r²SCAN+rVV10 run on AsSbSr (P21/m) finished: mean Bader atomic volume of strontium = 20.2 Å³, mean Bader atomic volume of antimony = 32.5 Å³, mean Bader atomic volume of arsenic = 38.7 Å³